cubic Ni4MgY in F-43m, no. 216, wavelength: 800, thickness: 10
functional: PBEsol, for the best-conducting or the mean polarisation
remark: above a zero of ε1 at 0.41 eV that is too damped to count
lowest plasmon energy ħω_p (highest-conductivity or averaged polarization): 8.31 eV

tetragonal Sc4CSb2 in I4/mmm, no. 139, wavelength: 633, thickness: 10
functional: PBEsol, for the best-conducting or the mean polarisation
remark: above a zero of ε1 at 0.48 eV that is too damped to count
lowest plasmon energy ħω_p (highest-conductivity or averaged polarization): 15.59 eV

Cu5NiGa2S8 in Imm2
functional: r2SCAN, for the best-conducting or the mean polarisation
remark: above a zero of ε1 at 2.03 eV that is too damped to count
lowest plasmon energy ħω_p (highest-conductivity or averaged polarization): 18.98 eV